{"compound": "Na4Al3Ge3O12I", "space_group": "P-43n", "method": "r2SCAN + spin-orbit coupling", "spin splitting of the valence band [meV]": 0.00, "SOC-induced conduction-band spin splitting [meV]": 0.00}
{"compound": "Br₆K₂LiSc", "space_group": "I4/m, tetragonal", "method": "r²SCAN", "remark": "doubtful", "me* [mₑ]": 2.87}
{"compound": "Nb₄VW₅", "space_group": "P4/mmm, tetragonal", "method": "r²SCAN", "bulk modulus K [GPa]": 244}
{"compound": "CaNb2O4", "space_group": "Pbcm", "system": "at 600 K", "method": "r²SCAN", "median velocity of phonons carrying heat along the worst-conducting direction [km s⁻¹]": 3.1, "median lifetime of the phonons responsible for heat conduction along the hardest heat-flow direction [ps]": 8.7}